First-principles data

When Rb2TlNbCl6 (I4/m, #87) is calculated with r²SCAN+rVV10, the distance between the nearest niobium and chlorine atoms is 2.47 Å, the distance between the nearest thallium and chlorine atoms is 3.04 Å and the distance between the nearest rubidium and chlorine atoms is 3.33 Å.
When Y2H2S (P-3m1) is calculated with r2SCAN meta-GGA, the distance between the nearest yttrium and hydrogen atoms is 2.21 Å and the distance between the nearest yttrium and sulfur atoms is 2.78 Å.
When C10H16O4 (P-1, #2) is calculated with r²SCAN+rVV10, the distance between the nearest hydrogen and oxygen atoms is 0.98 Å, the distance between the nearest carbon and hydrogen atoms is 1.09 Å, the distance between the nearest carbon and oxygen atoms is 1.40 Å and the C–C nearest-neighbor distance is 1.52 Å.
We ran r²SCAN+U on Cs2SrV3F12 (C2/m, #12) and found that its distance between the nearest vanadium and fluorine atoms is 1.91 Å, its distance between the nearest strontium and fluorine atoms is 2.37 Å and its distance between the nearest cesium and fluorine atoms is 3.04 Å.
We ran r²SCAN+U+rVV10 on K2CuVCl6 (C2) and found that its distance between the nearest copper and chlorine atoms is 2.29 Å, its distance between the nearest vanadium and chlorine atoms is 2.34 Å and its distance between the nearest potassium and chlorine atoms is 3.13 Å.
We ran r2SCAN meta-GGA on Y3Co4Ge4 (I-43m, #217) and found that its distance between the nearest cobalt and germanium atoms is 2.26 Å and its distance between the nearest yttrium and germanium atoms is 2.97 Å.
When TlV2O4(IO3)3 (Ima2, #46) is calculated with r2SCAN meta-GGA, the distance between the nearest vanadium and oxygen atoms is 1.61 Å, the distance between the nearest iodine and oxygen atoms is 1.79 Å and the distance between the nearest thallium and oxygen atoms is 2.80 Å.
We ran r²SCAN+rVV10 on SrPuBr6 (R-3, #148) and found that its distance between the nearest plutonium and bromine atoms is 2.76 Å and its distance between the nearest strontium and bromine atoms is 3.05 Å.
We ran r²SCAN+rVV10 on Cs2NdTbTe4 (P-3m1) and found that its distance between the nearest terbium and tellurium atoms is 3.12 Å, its distance between the nearest neodymium and tellurium atoms is 3.18 Å and its distance between the nearest cesium and tellurium atoms is 3.77 Å.
When ordered TiMnIrGe0.5Si0.5 (P-4m2, #115) is calculated with r2SCAN meta-GGA, the distance between the nearest iridium and silicon atoms is 2.55 Å, the distance between the nearest titanium and iridium atoms is 2.55 Å, the distance between the nearest titanium and manganese atoms is 2.56 Å and the distance between the nearest manganese and germanium atoms is 2.57 Å.
We ran r²SCAN+rVV10 on SiTe (R-3m) and found that its distance between the nearest silicon and tellurium atoms is 2.67 Å.
When lithium cuprate (Li2CuO2) (Immm, #71) is calculated with r2SCAN meta-GGA, the distance between the nearest lithium and oxygen atoms is 1.93 Å and the distance between the nearest copper and oxygen atoms is 1.95 Å.
We ran r2SCAN meta-GGA on K2Cu2(SO4)3 (P212121, #19) and found that its distance between the nearest sulfur and oxygen atoms is 1.45 Å, its distance between the nearest copper and oxygen atoms is 1.92 Å and its distance between the nearest potassium and oxygen atoms is 2.68 Å.
When RbPa2Se5 (Immm, #71) is calculated with r²SCAN+rVV10, the distance between the nearest protactinium and selenium atoms is 2.75 Å and the distance between the nearest rubidium and selenium atoms is 3.59 Å.
We ran r2SCAN meta-GGA on rocksalt praseodymium nitride (Fm-3m, #225) and found that its distance between the nearest praseodymium and nitrogen atoms is 2.61 Å.
When ScNbCoRu (P4mm, #99) is calculated with r2SCAN meta-GGA, the distance between the nearest niobium and cobalt atoms is 2.66 Å, the distance between the nearest niobium and ruthenium atoms is 2.68 Å and the distance between the nearest scandium and cobalt atoms is 2.77 Å.